Simulation summary

lithium tetrahydroborate phase III was studied in r2SCAN, where its hull distance equals 20 meV atom⁻¹, its atomisation energy per atom equals 3.20 eV atom⁻¹ and its D_calc equals 0.72 g/cc. In the lab, LiBH4 (Pnma) shows a density of 0.666 g/cm³.
Within r2SCAN+U, NiP3O9 [Pccn] is found to have a hull distance of 48 meV atom⁻¹ and a D_calc of 3.13 g/cc.
Rb4PaO5 [I4] was studied in r2SCAN, where its hull distance equals 84 meV atom⁻¹, its atomisation energy per atom equals 4.60 eV atom⁻¹, its D_calc equals 5.09 g/cc and its E_form (SOC) equals -2.282 eV atom⁻¹.
Within r2SCAN+rVV10, Bi2CaF12 [P-1] is found to have a hull distance of 0.0 meV atom⁻¹, an atomisation energy per atom of 3.68 eV atom⁻¹, a D_calc of 5.17 g/cc and an E_form (SOC) of -2.413 eV atom⁻¹.